Calculated properties

r2SCAN+rVV10 predicts that Sr2MgBiSb (#36) has an energy offset between the first and second valence bands of 0.00 eV.
r2SCAN gives La2SbS5Br (#62) an energy offset between the first and second valence bands of 0.00 eV.
r2SCAN+rVV10 predicts that C5H6O4Zn (#13) has an energy offset between the first and second valence bands of 0.00 eV.
r2SCAN predicts that Li3Pm2TbSe6 (#12) has an energy offset between the first and second valence bands of 0.12 eV.
r2SCAN+rVV10 predicts that BaEr2Te4 (Pnma) has an energy offset between the first and second valence bands of 0.07 eV.
r2SCAN gives orthorhombic Ca3AsN an energy offset between the first and second valence bands of 0.00 eV.
r2SCAN+rVV10 gives Cs2S2 (#71) an energy offset between the first and second valence bands of 0.35 eV.
r2SCAN gives PrMoO4Br (#2) an energy offset between the first and second valence bands of 0.49 eV.
r2SCAN gives Ruddlesden–Popper Li2CaTa2O7 (#62) an energy offset between the first and second valence bands of 0.00 eV.
r2SCAN+rVV10 predicts that C34H22N2S6 (#2) has an energy offset between the first and second valence bands of 0.17 eV.
r2SCAN predicts that RbNaOsO4 (#82) has an energy offset between the first and second valence bands of 1.98 eV.
r2SCAN predicts that ZnAsF5 (#15) has an energy offset between the first and second valence bands of 0.28 eV.
r2SCAN+rVV10 gives C15H14FNO4 (#7) an energy offset between the first and second valence bands of 0.00 eV.
r2SCAN+rVV10 predicts that Sr2ScInTe5 (#36) has an energy offset between the first and second valence bands of 0.00 eV.
r2SCAN gives Na3Y3PdO8 (R-3m) an energy offset between the first and second valence bands of 0.01 eV.
r2SCAN+rVV10 predicts that Cs3Rb2H5 (#12) has an energy offset between the first and second valence bands of 0.16 eV.
r2SCAN predicts that ScGaO3 (#15) has an energy offset between the first and second valence bands of 0.33 eV.
r2SCAN+rVV10 predicts that Na3DyBi2Se6 (#12) has an energy offset between the first and second valence bands of 0.39 eV.
r2SCAN predicts that β-Ga2Se3 (#9) has an energy offset between the first and second valence bands of 0.15 eV.
r2SCAN+rVV10 gives C16H14N6O (#2) an energy offset between the first and second valence bands of 0.24 eV.
r2SCAN+rVV10 predicts that CsErSe2 (R-3m) has an energy offset between the first and second valence bands of 0.00 eV.
r2SCAN+rVV10 predicts that SrMg2Sb2 (#164) has an energy offset between the first and second valence bands of 0.00 eV.
r2SCAN+rVV10 predicts that Tl2ZnSnTe4 (#121) has an energy offset between the first and second valence bands of 0.53 eV.
r2SCAN+rVV10 gives Ba3BAsS7 (Pnma) an energy offset between the first and second valence bands of 0.00 eV.
r2SCAN+rVV10 gives C5H4ClNO (#43) an energy offset between the first and second valence bands of 0.00 eV.
r2SCAN+rVV10 predicts that Cs2Pb3Br8 (C2/m) has an energy offset between the first and second valence bands of 0.00 eV.
r2SCAN predicts that Rb2CdThO4 (#10) has an energy offset between the first and second valence bands of 0.00 eV.
r2SCAN+rVV10 gives Rb3Y2ScSe6 (#12) an energy offset between the first and second valence bands of 0.00 eV.
r2SCAN+rVV10 gives C8H18S2Te (#15) an energy offset between the first and second valence bands of 0.00 eV.
r2SCAN gives Zn3Al2SeS5 (#146) an energy offset between the first and second valence bands of 0.19 eV.
r2SCAN+rVV10 predicts that C14H18N3OP (#36) has an energy offset between the first and second valence bands of 0.00 eV.
r2SCAN+rVV10 predicts that RhPS4 (P-1) has an energy offset between the first and second valence bands of 0.01 eV.